formula & symmetry & functional & result \\
\hline
SrPd4O8 & R-3m & DFT (r2SCAN) & phonon contribution to the Helmholtz free energy (T = 50 K) 66 meV per atom; phonon contribution to the Helmholtz free energy (T = 100 K) 65 meV per atom; phonon contribution to the Helmholtz free energy (T = 200 K) 56 meV per atom; phonon contribution to the Helmholtz free energy (T = 298 K) 40 meV per atom; phonon contribution to the Helmholtz free energy (T = 600 K) -45 meV per atom; phonon contribution to the Helmholtz free energy (T = 1000 K) -213 meV per atom \\
Sr6Cr2RuO12 & P-1 & hybrid DFT (HSE06) & magnitude of the largest Cr magnetic moment within atomic spheres 2.02 μ_B; magnitude of the largest Ru magnetic moment within atomic spheres 1.55 μ_B; magnitude of the largest O magnetic moment within atomic spheres 0.14 μ_B \\